First-principles data

GeSiCSn [Pmm2, No. 25] by LDA → density of states within about 0.2 eV of the Fermi energy 0.166 states/eV per atom
Y5CoHg4 [P4/mmm, No. 123], under 2 GPa pressure by HSE03 → density of states within about 0.2 eV of the Fermi energy 0.556 states/eV per atom, spin polarization near E_F 0.35 %, highest spin magnetic moment among all atomic sites 1.785 μB
Y2GaSi2 [Immm, No. 71] by HSE06 → density of states within about 0.2 eV of the Fermi energy 0.398 states/eV per atom, G_Hill 55.59 GPa, aggregate Young's modulus Y (VRH) 137.4 GPa, Poisson's ratio (Voigt–Reuss–Hill average) 0.236, polycrystalline P-wave velocity 5.694 km/s, shear sound speed (polycrystalline) 3.348 km/s
delafossite PdCoO2 [R-3m], -2% uniaxial strain along [0001] by OFR2 → density of states within about 0.2 eV of the Fermi energy 0.133 states/eV per atom
RhN2 [Pnnm] by PBEsol → density of states within about 0.2 eV of the Fermi energy 0.484 states/eV per atom
niobium monosulfide [P-6m2, No. 187] by MS-B86bl → density of states within about 0.2 eV of the Fermi energy 0.614 states/eV per atom, mean Fermi velocity ⟨v_F⟩ 5.837 10⁵ m/s
AgCu2I4 [I-4, No. 82] by PBEsol → density of states within about 0.2 eV of the Fermi energy 0.710 states/eV per atom, G_Hill 8.93 GPa, aggregate Young's modulus Y (VRH) 23.51 GPa, stiffness matrix element C11 27.36 GPa, stiffness matrix element C12 16.60 GPa, stiffness matrix element C13 18.47 GPa
CoIn6 [P4/mmm, No. 123] by r²SCAN → density of states within about 0.2 eV of the Fermi energy 0.612 states/eV per atom
Pt7Ni [Fm-3m, No. 225], uniaxial strain ∥ [111]: -3%, transverse dimensions constant by HSEsol → density of states within about 0.2 eV of the Fermi energy 0.566 states/eV per atom, spin polarization near E_F -2.48 %, highest spin magnetic moment among all atomic sites 1.467 μB
HfNb2Al [P4/mmm, No. 123] by r²SCAN → density of states within about 0.2 eV of the Fermi energy 0.912 states/eV per atom, mean Fermi velocity ⟨v_F⟩ 3.159 10⁵ m/s, orientationally averaged unscreened plasma frequency 4.020 eV, free-carrier plasma energy in the ab plane 3.860 eV, unscreened plasma frequency along c 4.322 eV, product of resistivity and electron mean free path, averaged over directions 11.37 10⁻¹⁶ Ω m²
Ti6TaCo5 [Immm], (001) surface, 12.6 Å film by PBEsol → density of states within about 0.2 eV of the Fermi energy 1.019 states/eV per atom, highest spin magnetic moment among all atomic sites 0.000 μB
Ta3NbAsSb3 [Cm, No. 8] by PBEsol → density of states within about 0.2 eV of the Fermi energy 0.239 states/eV per atom
WPt5 [P4/mmm, No. 123], constrained to the CrPt5 lattice by WC → density of states within about 0.2 eV of the Fermi energy 1.225 states/eV per atom
TiNb5 [Cmmm, No. 65], under 7.5 GPa pressure by BEEF-vdW → density of states within about 0.2 eV of the Fermi energy 1.565 states/eV per atom
Ta2NbSi [Ama2, No. 40], under biaxial strain of +1% in the (010) plane, other dimensions fixed by HSE06 → density of states within about 0.2 eV of the Fermi energy 0.786 states/eV per atom, strain energy 4.427 meV/atom, average in-plane stress (tensile positive) 4.325 GPa
Hf2AuAs4 [P-4m2, No. 115], constrained to the Hf2CuAs4 lattice by PBEsol → density of states within about 0.2 eV of the Fermi energy 0.250 states/eV per atom